{"compound": "triclinic Be7Al8ReSi8N24", "space_group": "P1, #1", "method": "DFT (r2SCAN)", "magnetic moment per formula unit [μB]": 0.00}
{"compound": "monoclinic PtNi3", "space_group": "P2/m, #10", "method": "revTPSS", "magnetic moment per formula unit [μB]": 2.13}